DFT results

With r2SCAN, we obtain for a pair made of Mg at the Hf position and Al at the Zr position in HfZrO₄ (Pc, no. 7) (an ordered alloy) (remark: Al_Zr–Mg_Hf can rearrange into a lower defect) a metastable (3-/2-) triple acceptor level above the valence band of 0.78 eV.